Simulation summary

| formula | symmetry | functional | N(EF) [per eV per atom] |
|---|---|---|---|
| WPd2Cu | P4/mmm | r2SCAN | 0.46 |
| LaY4Al | P4/mmm | r2SCAN | 0.69 |
| EuPdGa3 | Cmcm | r2SCAN | 0.40 |
| Sc₆TiIn₅ | Cmmm | r2SCAN | 0.56 |